DFT results

Zn7Be5Si6O24 (space group P1), gap: HSE06, wavelength: 266, thickness: 500 by r2SCAN with independent particles and HSE06's gap, at 266 nm -> n at 266 nm (for ħω < direct Eg) 1.74, birefringence at 266 nm (if below the direct band gap) 0.020